Simulation summary

LaSb2O4I (P4/mmm) by AM05 → volume 18 Å³/atom
cobalt phosphosulphide (#31), uniaxially strained by -1% along [100] by optB88-vdW → volume 14 Å³/atom
V4Cr (#166), uniaxially strained by -3% along [0001] by MACE-MPA-0 (machine-learned potential) → volume 13 Å³/atom
Ba2Au2In (#127) by r2SCAN → volume 32 Å³/atom
CsBaGaCl6 (#149) by r²SCAN+SOC → volume 37 Å³/atom
ordered CdS0.25Te0.75 (#8) by PET-OMat-S (machine-learned potential) → volume 34 Å³/atom
InNb6S8 (#174) by r2SCAN → volume 18 Å³/atom
ordered Sc2Te2.5S0.5 (#12) by r²SCAN+rVV10 → volume 28 Å³/atom
BaIrRhO6 (#149) by PBEsol → volume 15 Å³/atom
ordered AlP0.75Sb0.25 (#121) by PBEsol → volume 22 Å³/atom
TlGaF6 (#148) by PBEsol → volume 14 Å³/atom
Rb2AgMg2F7 (I4/mmm) by r2SCAN → volume 14 Å³/atom
YCuTe2 (#164) by HSE06 → volume 26 Å³/atom
SrPdAl (#62) by r2SCAN → volume 23 Å³/atom
ordered Sc0.75In0.25N (#47), +2.4% isotropic strain within the (010) plane by PBEsol → volume 12 Å³/atom
CaPdAl6 (P4/mmm) by SG4 → volume 19 Å³/atom
BaPtAl2 (R3m) by MS2 → volume 25 Å³/atom
ordered Sn0.25Ge1.75C (#156), uniaxially strained by +0.5% along [11-20] by HSE06 → volume 16 Å³/atom
Pb4ZnTiNb2O12 (#6) by r2SCAN → volume 14 Å³/atom
SrCa2Rh (Pnma) by r2SCAN → volume 32 Å³/atom
ordered Cu2Cd0.5Hg0.5Br4 (#38) by LDA → volume 25 Å³/atom
CaSnF6 (#225) by r2SCAN → volume 19 Å³/atom
Ni5IrPt6 (#71) by r2SCAN → volume 13 Å³/atom
GaB2N2P (P3m1) by PET-OMAD-S (machine-learned potential) → volume 10 Å³/atom
SnHg3S4 (#42) by SevenNet-0 (machine-learned potential) → volume 29 Å³/atom
PdTe2Br6 (#2) by rVV10 → volume 33 Å³/atom
CdxZn1−xSe (x = 0.486) (#216), random substitutional alloy by r²SCAN+rVV10 → volume 25 Å³/atom
Rb2ZnSnTe4 (#121) by r²SCAN+rVV10 → volume 35 Å³/atom
YMn6Si6 (#191) by r2SCAN → volume 13 Å³/atom
Ti6AlGeN2 (#225) by r2SCAN → volume 14 Å³/atom
TaRh2Zn (#139) by PET-OMat-S (machine-learned potential) → volume 15 Å³/atom
SrAg2Se2 (#164) by HSE06 → volume 25 Å³/atom